Crystal	Symmetry	Functional	Result
pyrochlore Ru2Tm2O7	-	DFT-r2SCAN	mean Ru spin magnetic moment including the spin polarization it induces 1.87 μB
thortveitite-type Mn2P2O7	-	r²SCAN+U	mean Mn spin magnetic moment including the spin polarization it induces 5 μB
BaSrFeO4	Cmcm	DFT-r2SCAN	mean Fe spin magnetic moment including the spin polarization it induces 3.85 μB
VRa2Si2O8	P4bm	r²SCAN+U	mean V spin magnetic moment including the spin polarization it induces 1 μB